Computed values

- monoclinic Na₃RuF₇ [Cm, No. 8], on the lattice of Ag3RuF7: HSE06 magnetic moment 0.18 μB/atom
- V2Te2O9 [Fdd2]: r2SCAN electron effective mass 8.50 m_e
- In4Te3 [Pnnm], (120) surface, ending in half a plane of Te over In: r2SCAN+rVV10 outer atoms move out from slab middle (Te) 0.00 Å
- FeRhSb6 [C2/m]: r2SCAN largest atomic moment 1.59 μB, magnetisation 0.00 T, size of the spin polarisation at Fermi level 0.00 %, lead of parallel spins over the best other order -25 meV per magnetic atom
- orthorhombic ordered Mg₀.₂Hg₀.₈Se₀.₂Te₀.₈ [Imm2, No. 44]: LDA formation energy -0.26 eV/atom
- trigonal SrFePtO₆ [P312, No. 149]: r2SCAN magnetic moment 0.00 μB/atom
- cubic calcium polonide (CaPo) [Fm3̄m, No. 225], carriers: holes: PBEsol, with HSE06's band energies hole mobility from full matrix elements, along the best axis 140 cm²/(V s), weighted hole mobility 47 cm²/(V s), momentum relaxation time of holes 29 fs, size of the Seebeck coefficient with 10¹⁸ holes per cm³, by that model 370 μV/K, acoustic phonons' share of the holes' resistance, to the nearest 5% 5 %, holes' density-of-states mass on HSE06's bands 0.49 mₑ
- orthorhombic Ag₂GeSTe₂ [Cmc2₁, No. 36]: r2SCAN+SOC (remark: doubtful: the gap is so narrow that the bands may be inverted) hole mass (harmonic mean over directions) 1.058 m_e
- trigonal Co₂AlSi₂(112̄0) deposited on cubic ScN(100): r2SCAN+rVV10 (remark: this method failed a lab check: work of separation) work of separation 2.01 J/m²
- monoclinic PuBr₂Cl₆ [C2/c, No. 15]: r2SCAN+rVV10 shifted to the HSE06 gap refractive index at long wavelengths 2.01, electronic permittivity 4.03, refractive index at 589 nm 2.17, birefringence at long wavelengths 0.441, birefringence at 589 nm 0.560, onset of direct absorption at 1 per μm 2.03 eV
- HgGa4As4S [R3m], +2.4% biaxial strain in the (10-10) plane: r2SCAN energy relative to the unstrained cell 11.53 meV/atom, mean in-plane stress, positive in tension 3.282 GPa
- tetragonal Fr₃PaF₈ [I4/mmm, No. 139]: r2SCAN electrons per atom (filled shells, Pa 6d) 1.3, band centre from the valence band top (filled shells, Pa 6d) -2.39 eV, electrons per atom (filled shells, Pa 5f) 1.3, band centre from the valence band top (filled shells, Pa 5f) -1.24 eV, electrons per atom (filled shells, F 2p) 5.5, band centre from the valence band top (filled shells, F 2p) -1.11 eV